{"compound": "ReGaBi2O8", "space_group": "Pm, no. 6", "method": "DFT (r2SCAN)", "formation energy [eV per atom]": -1.64}